Cs3Ba2PaS6 [No. 12] by r²SCAN+rVV10 => band centre from the valence band top (filled shells, Pa 5f) -0.62 eV, electrons per atom (filled shells, S 3p) 5.0, band centre from the valence band top (filled shells, S 3p) -0.98 eV
RbAuPaSe3 [Cmcm] by r²SCAN+rVV10 => band centre from the valence band top (filled shells, Pa 5f) -0.97 eV, electrons per atom (filled shells, Se 4p) 4.6, band centre from the valence band top (filled shells, Se 4p) -3.40 eV
Rb2Li2US4 [No. 12] by r²SCAN+rVV10 => band centre from the valence band top (filled shells, S 3p) -2.57 eV
Sn4SI6 [No. 12] by r²SCAN+rVV10 => band centre from the valence band top (filled shells, I 5p) -2.20 eV
tetradymite (Bi2Te2S) [R-3m] by r²SCAN+rVV10 => band centre from the valence band top (filled shells, Te 5p) -2.18 eV, electrons per atom (filled shells, S 3p) 4.7, band centre from the valence band top (filled shells, S 3p) -2.73 eV
CsCeS2Cl [No. 11] by r²SCAN+rVV10 => band centre from the valence band top (filled shells, S 3p) -1.02 eV, electrons per atom (filled shells, Cl 3p) 5.5, band centre from the valence band top (filled shells, Cl 3p) -2.04 eV
Ag2Sn3Te4 [C2/m] by r²SCAN+rVV10 => band centre from the valence band top (filled shells, Te 5s) -11.45 eV, electrons per atom (filled shells, Te 5p) 4.4, band centre from the valence band top (filled shells, Te 5p) -2.88 eV
Ca2GeAs2 [No. 36] by r²SCAN => band centre from the valence band top (filled shells, As 4p) -2.67 eV
Cs6SnCl8 [No. 148] by r²SCAN+rVV10 => band centre from the valence band top (filled shells, Cl 3p) -1.84 eV
RbAcZnTe3 [No. 11] by r²SCAN+rVV10 => band centre from the valence band top (filled shells, Ac 5f) -2.02 eV, electrons per atom (filled shells, Te 5s) 1.8, band centre from the valence band top (filled shells, Te 5s) -9.96 eV, electrons per atom (filled shells, Te 5p) 4.8, band centre from the valence band top (filled shells, Te 5p) -1.36 eV
Cu2MnSnTe2S2 [No. 5] by r²SCAN => band centre from the valence band top (filled shells, S 3p) -4.18 eV
MnInIBr2 [No. 11] by r²SCAN+U+rVV10 => band centre from the valence band top (filled shells, I 5p) -2.21 eV, electrons per atom (filled shells, Br 4p) 5.5, band centre from the valence band top (filled shells, Br 4p) -3.07 eV
US4Cl [No. 2] by r²SCAN+rVV10 => band centre from the valence band top (filled shells, Cl 3p) -2.76 eV
K2Ce2MgSe6 [C2/m] by r²SCAN+rVV10 => band centre from the valence band top (filled shells, Se 4p) -1.08 eV
K2Ag2HfS4 [C222] by r²SCAN+rVV10 => band centre from the valence band top (filled shells, S 3p) -2.37 eV
Sb2Te2Se [No. 160] by r²SCAN+rVV10 => band centre from the valence band top (filled shells, Te 5p) -2.80 eV, electrons per atom (filled shells, Se 4p) 4.4, band centre from the valence band top (filled shells, Se 4p) -2.97 eV